Compound	Space group	Functional	Electronic density of states at the Fermi level N(EF) [per eV per atom]
monoclinic PtGa5	No. 11	r2SCAN	0.26